Sc6O(2-1-11) surface in P-31m, No. 162 / DFT (r2SCAN) / WF: 3.26 eV
Ru3YB2(30-31) surface in P6/mmm, No. 191 / DFT (PBEsol) / WF: 4.17 eV